Computed values

Crystal & Space group & System & Theory & Remark & Result \\
\hline
WMoS$_3$Se & - & two-dimensional structure, ε$_{yy}$ = +2%, other strain components zero, y in-plane and ⊥ shortest lattice vector & DFT (PBEsol) & - & lowest optical phonon frequency at Γ (imaginary shown as negative) 122.1 cm-1 \\
cubic IrGe & P2$_1$3 & - & HSE06 hybrid DFT & - & lowest optical phonon frequency at Γ (imaginary shown as negative) 97.96 cm-1 \\
rhombohedral Sb2Te3 & R-3m & +0.8% uniaxial strain along [1-100] & rVV10 & - & lowest optical phonon frequency at Γ (imaginary shown as negative) 45.46 cm-1 \\
monoclinic CuSn$_2$Bi & P2$_1$/m & - & PET-OMat-S (machine-learned potential) & doubtful & lowest optical phonon frequency at Γ (imaginary shown as negative) 30.84 cm-1 \\
N2S3O & Cc & - & rVV10 & - & lowest optical phonon frequency at Γ (imaginary shown as negative) 62.21 cm-1 \\
ZnSiSb2 & I-42d & +1% biaxial strain in the (100) plane & SevenNet-0+D3(BJ) (machine-learned potential) & - & lowest optical phonon frequency at Γ (imaginary shown as negative) 35.73 cm-1 \\
trigonal MgZnS$_2$ & P3m1 & uniaxial strain ε = +2% along [1-100] & DFT (PBEsol) & - & lowest optical phonon frequency at Γ (imaginary shown as negative) 73.39 cm-1; average κ$_L$ at room temperature 14.49 W m⁻¹ K⁻¹; κ$_L$ (⊥ c, 300 K) 15.72 W m⁻¹ K⁻¹; c-axis lattice thermal conductivity at room temperature 12.03 W m⁻¹ K⁻¹; directionally averaged lattice thermal conductivity at room temperature without isotope scattering 15.05 W m⁻¹ K⁻¹ \\
rhombohedral In$_3$Ga$_2$As$_5$ & R3m & - & r2SCAN meta-GGA & - & lowest optical phonon frequency at Γ (imaginary shown as negative) 34.88 cm-1 \\